Computed values

lanthanum oxytelluride [I4/mmm] by BEEF-vdW => unit cell volume (10 atoms) 228.9 Å³
AlFeRu2 [Fm-3m] by r2SCAN+rVV10 => unit cell volume 207.8 Å³, number of formula units Z 4, volume per atom 12.99 Å³
AlZn2Li5 [P21/m] by GGA-PBE => cell volume (Z = 2) 251.2 Å³
Zr2HgBi2N [P-3m1] by r²SCAN => volume of the conventional unit cell (Z = 1) 141.0 Å³
Al7Cu3Co4 [P3m1] by MACE-MPA-0 (machine-learned potential) => unit cell volume 182.2 Å³, number of formula units Z 1
Th3P4-type La3Se4 by DFT-LDA => unit cell volume (Z = 4) 699.7 Å³, volume per atom 24.99 Å³
Cu2CaSiSe2Te2 [C2] by GGA-PBEsol (remark: doubtful: it relaxed to a cell whose proportions differ from the given one's by over 8%) => conventional cell volume (Z = 2) 379.4 Å³
Pd2La2SiAs [P-6m2] by r²SCAN => unit cell volume (6 atoms) 135.4 Å³, volume per atom 22.56 Å³
Mg2SeS [P63mc] by GGA-PBEsol => unit cell volume 194.1 Å³, number of atoms in the cell 8
Ni3CoFe2Mn2 [P4mm] by PET-OMat-S (machine-learned potential) => unit cell volume 88.93 Å³, number of formula units Z 1, volume per atom 11.12 Å³
InAlN2 [Pmn21] by SevenNet-l3i5 (machine-learned potential) => unit cell volume 105.0 Å³, number of atoms in the cell 8
NiCr5Te6 [P-3m1] by DFT-LDA => volume of the conventional unit cell 227.1 Å³, number of atoms in the cell 12
ZnNa2Ge2Se6 [I4/mcm] by GGA-PBE => unit cell volume 1219 Å³, number of formula units Z 4, volume per atom 27.71 Å³
Pt2VSnSe8 [P2/m] by rVV10 => unit cell volume (Z = 1) 277.5 Å³, volume per atom 23.13 Å³
body-centered tetragonal indium by GGA-PBE => cell volume 55.02 Å³, number of atoms in the cell 2
Al4Ni2Se [R-3m] by r²SCAN => volume of the unit cell (hexagonal axes) 697.6 Å³, number of formula units Z 6
MgCd2Hg2Se5 [I-4m2] by optB86b-vdW => volume of the conventional unit cell 576.8 Å³, number of formula units Z 2
AlCuY [P-62m] by rev-vdW-DF2 => volume of the conventional unit cell (9 atoms) 170.3 Å³
Ni9Mo2Ti [Fmmm] by GGA-PBEsol => cell volume V 547.2 Å³, number of formula units Z 4
Ga7Rh2Sm [I4/mmm] by r²SCAN => unit cell volume (20 atoms) 361.0 Å³, volume per atom 18.05 Å³
Zn2Cu2MgSr [P-3m1] by PET-OMat-S (machine-learned potential) => cell volume (Z = 1) 119.1 Å³
InPd2Pt [P4/mmm] by rMS-RPBEl => unit cell volume (Z = 1) 63.69 Å³
SnGaNi [F-43m] by r²SCAN => unit-cell volume (12 atoms) 207.0 Å³
Co3NiHf8 [P4/mmm] by PET-OMat-S (machine-learned potential) => volume of the conventional unit cell (Z = 1) 213.3 Å³
Zn4CdS2Te3 [R3m] by GGA-PBEsol => cell volume V (hexagonal axes) 763.6 Å³, number of atoms in the cell 30
Sr2MgIr3 [P63/mmc] by r²SCAN => cell volume 239.2 Å³, number of formula units Z 2, volume per atom 19.93 Å³
Ca3BeN2O [P4/mmm] by r²SCAN => unit cell volume (Z = 1) 99.56 Å³
In6N3S2O [C2/m] by vdW-DF3-opt2 => volume of the conventional unit cell (24 atoms) 388.1 Å³
CdMgSSe [P3m1] by GGA-PBEsol => cell volume V (4 atoms) 101.6 Å³
FeGa [Pm-3m] by DFT-LDA => volume of the conventional unit cell 22.80 Å³, number of formula units Z 1
TiTa2Si5Ge [C2] by r²SCAN => volume of the conventional unit cell 261.8 Å³, number of atoms in the cell 18
AlGaO3 [R3m] by PET-MAD-S 1.6+D3(BJ) (machine-learned potential) => unit cell volume (hexagonal axes) 152.5 Å³, number of formula units Z 3